Simulation summary

DFT-LDA predicts that Cd3ZnTe2S2 (space group Cmm2) has a unit cell volume of 422.2 Å³ and a number of formula units Z of 2.